Computed values

We ran r2SCAN+rVV10 with HSE06 band edges on Vac<sub>Hg</sub> in cinnabar (HgS) and found that its ZPL position for hole capture by a center of charge +1 is 1.27 eV and its ⟨ħω⟩ (h⁺ capture, initial q = +1) is 14 meV.
When Vac<sub>Ti</sub> in tetragonal TiPbO<sub>3</sub> (P4mm) is calculated with HSE06, the ZPL position for electron capture by a center of charge 0 is 2.63 eV, the structural relaxation energy after a defect of charge 0 captures an electron is 1.86 eV, the average phonon energy for electron capture in charge state 0 is 98 meV and the classical NMP barrier (e⁻ capture, initial charge state 0) is 0.08 eV.
When Se on Al's site in Al2Se3 (Cc) (site 4a at 0.03 0.25 0.5) is calculated with r2SCAN+rVV10 with HSE06 band edges, the ZPL position for electron capture by a center of charge 0 is 1.93 eV, the structural relaxation energy after a defect of charge 0 captures an electron is 0.54 eV, the average phonon energy for electron capture in charge state 0 is 28 meV, the lower-bound estimate of the Huang–Rhys parameter S for electron trapping in charge state 0 is 19.0, the classical NMP barrier (e⁻ capture, initial charge state 0) is 0.90 eV and the PL band maximum ħω_max for radiative capture of a CBM electron in charge state 0 is 1.39 eV.
When O vacancy in alpha-Mg2V2O7 (P21/c) (site 4e at 0.25 0.14 0.68) is calculated with r2SCAN with HSE06 band edges (remark: further charges may be stable), the ZPL position for hole capture by a center of charge +1 is 2.49 eV, the Franck–Condon shift for hole capture at charge +1 is 0.78 eV, the ⟨ħω⟩ (h⁺ capture, initial q = +1) is 82 meV, the S (Huang–Rhys, lower bound) for h⁺ capture at q = +1 is 9.5, the classical NMP hole-capture barrier (initial charge state +1) is 0.93 eV and the luminescence band maximum for radiative capture of a hole by the defect with charge +1 is 1.70 eV.
When N<sub>Te</sub> in Mg<sub>2</sub>Na<sub>14</sub>Te<sub>9</sub> (P-3) (on the 6g position, fractional coordinates 0.05, 0.69, 0.66) is calculated with r2SCAN+rVV10 with HSE06 band edges, the ZPL position for hole capture by a center of charge -1 is 1.57 eV, the Franck–Condon shift for hole capture at charge -1 is 0.64 eV, the ⟨ħω⟩ (h⁺ capture, initial q = -1) is 27 meV, the S (Huang–Rhys, lower bound) for h⁺ capture at q = -1 is 23.8, the classical NMP hole-capture barrier (initial charge state -1) is 0.34 eV and the luminescence band maximum for radiative capture of a hole by the defect with charge -1 is 0.93 eV.
We ran r2SCAN with HSE06 band edges on Vac<sub>S</sub> in Pt<sub>2</sub>BaS<sub>3</sub> (P4<sub>1</sub>2<sub>1</sub>2) (8b site (0.17, 0.26, 0.75)) (remark: further charges may be stable) and found that its ZPL position for electron capture by a center of charge +1 is 1.72 eV, its structural relaxation energy after a defect of charge +1 captures an electron is 0.26 eV, its average phonon energy for electron capture in charge state +1 is 32 meV, its lower-bound estimate of the Huang–Rhys parameter S for electron trapping in charge state +1 is 8.1, its classical NMP barrier (e⁻ capture, initial charge state +1) is 2.05 eV and its PL band maximum ħω_max for radiative capture of a CBM electron in charge state +1 is 1.46 eV.
We ran r2SCAN+rVV10 with HSE06 band edges on Nb<sub>Mo</sub> in orthorhombic MoO<sub>3</sub> (remark: further charges may be stable) and found that its ZPL position for electron capture by a center of charge 0 is 2.10 eV, its structural relaxation energy after a defect of charge 0 captures an electron is 1.10 eV, its average phonon energy for electron capture in charge state 0 is 72 meV, its lower-bound estimate of the Huang–Rhys parameter S for electron trapping in charge state 0 is 15.3, its classical NMP barrier (e⁻ capture, initial charge state 0) is 0.23 eV and its PL band maximum ħω_max for radiative capture of a CBM electron in charge state 0 is 1.00 eV.
We ran r2SCAN+rVV10 with HSE06 band edges on Li<sub>Hg</sub> in ordered Mg<sub>0.75</sub>Hg<sub>0.25</sub>Se (P-43m) (remark: further charges may be stable) and found that its ZPL position for electron capture by a center of charge 0 is 1.70 eV, its structural relaxation energy after a defect of charge 0 captures an electron is 0.66 eV, its average phonon energy for electron capture in charge state 0 is 26 meV, its lower-bound estimate of the Huang–Rhys parameter S for electron trapping in charge state 0 is 25.8, its classical NMP barrier (e⁻ capture, initial charge state 0) is 0.41 eV and its PL band maximum ħω_max for radiative capture of a CBM electron in charge state 0 is 1.04 eV.
We ran r2SCAN+rVV10 with HSE06 band edges on Vac<sub>Sb</sub> in Sb<sub>2</sub>Te<sub>3</sub> (C2/m) (4i position, fractional coordinates 0.02, 0, 0.29) and found that its ZPL position for hole capture by a center of charge 0 is 0.36 eV and its Franck–Condon shift for hole capture at charge 0 is 0.20 eV.
We ran r2SCAN with HSE06 band edges on N on O's site in Li8TaNb7O24 (R3) (site 9b at 0.15 0.67 0.72) and found that its ZPL position for electron capture by a center of charge 0 is 3.04 eV, its structural relaxation energy after a defect of charge 0 captures an electron is 1.23 eV, its average phonon energy for electron capture in charge state 0 is 64 meV, its lower-bound estimate of the Huang–Rhys parameter S for electron trapping in charge state 0 is 19.2, its classical NMP barrier (e⁻ capture, initial charge state 0) is 0.67 eV and its PL band maximum ħω_max for radiative capture of a CBM electron in charge state 0 is 1.82 eV.
We ran r2SCAN with HSE06 band edges on Si<sub>Zr</sub> in ZrSi<sub>2</sub>O<sub>6</sub> (C2/c) (remark: further charges may be stable) and found that its ZPL position for electron capture by a center of charge +1 is 5.52 eV, its structural relaxation energy after a defect of charge +1 captures an electron is 1.80 eV, its average phonon energy for electron capture in charge state +1 is 72 meV, its lower-bound estimate of the Huang–Rhys parameter S for electron trapping in charge state +1 is 25.1, its classical NMP barrier (e⁻ capture, initial charge state +1) is 1.92 eV and its PL band maximum ħω_max for radiative capture of a CBM electron in charge state +1 is 3.72 eV.
We ran r2SCAN with HSE06 band edges on O<sub>i</sub> in 2H-CuYO<sub>2</sub> (P6<sub>3</sub>/mmc) (remark: further charges may be stable) and found that its ZPL position for electron capture by a center of charge 0 is 2.18 eV, its structural relaxation energy after a defect of charge 0 captures an electron is 0.55 eV, its average phonon energy for electron capture in charge state 0 is 44 meV, its lower-bound estimate of the Huang–Rhys parameter S for electron trapping in charge state 0 is 12.5, its classical NMP barrier (e⁻ capture, initial charge state 0) is 1.21 eV and its PL band maximum ħω_max for radiative capture of a CBM electron in charge state 0 is 1.63 eV.
When N<sub>O</sub> in WO<sub>3</sub> (P2<sub>1</sub>/c) (atomic position 4e: 0.04, 0.54, 0.28) is calculated with r2SCAN with HSE06 band edges, the ZPL position for electron capture by a center of charge 0 is 1.56 eV, the structural relaxation energy after a defect of charge 0 captures an electron is 1.08 eV, the average phonon energy for electron capture in charge state 0 is 58 meV, the lower-bound estimate of the Huang–Rhys parameter S for electron trapping in charge state 0 is 18.6 and the classical NMP barrier (e⁻ capture, initial charge state 0) is 0.05 eV.
We ran r2SCAN+rVV10 with HSE06 band edges on interstitial Sn in 2H-SnS2 (P-3m1) (remark: further charges may be stable) and found that its ZPL position for electron capture by a center of charge +3 is 1.25 eV, its structural relaxation energy after a defect of charge +3 captures an electron is 0.19 eV, its average phonon energy for electron capture in charge state +3 is 32 meV, its lower-bound estimate of the Huang–Rhys parameter S for electron trapping in charge state +3 is 5.9, its classical NMP barrier (e⁻ capture, initial charge state +3) is 1.50 eV and its PL band maximum ħω_max for radiative capture of a CBM electron in charge state +3 is 1.06 eV.
We ran r2SCAN with HSE06 band edges on W<sub>i</sub> in scheelite-type WCaO<sub>4</sub> (remark: further charges may be stable) and found that its ZPL position for electron capture by a center of charge +3 is 3.36 eV, its structural relaxation energy after a defect of charge +3 captures an electron is 0.96 eV, its average phonon energy for electron capture in charge state +3 is 47 meV, its lower-bound estimate of the Huang–Rhys parameter S for electron trapping in charge state +3 is 20.4 and its PL band maximum ħω_max for radiative capture of a CBM electron in charge state +3 is 2.40 eV.
We ran r2SCAN+rVV10 with HSE06 band edges on Vac<sub>H</sub> in Cu(C<sub>4</sub>H<sub>4</sub>N<sub>2</sub>)(SCN) (P2<sub>1</sub>) (on the 2a site, fractional coordinates 0.38, 0.57, 0.39) and found that its ZPL position for hole capture by a center of charge -1 is 1.64 eV, its Franck–Condon shift for hole capture at charge -1 is 0.45 eV and its luminescence band maximum for radiative capture of a hole by the defect with charge -1 is 1.19 eV.